Computed values

Compound; Space group; Method; Result
trigonal SrGaGeH; P3m1; PBE; unit cell volume (4 atoms) 78.65 Å³
rhombohedral LuScAsTe; R3m; HSE06; "cell volume V (hexagonal axes, 12 atoms) 288.3 Å³; volume per atom 24.03 Å³"
cubic MnFe(CN)6; Fm-3m; r²SCAN; "unit-cell volume 965.4 Å³; number of atoms in the cell 56"
Ba2SiGeSe6; C2; PBEsol; "cell volume V 563.0 Å³; number of formula units Z 2; volume per atom 28.15 Å³"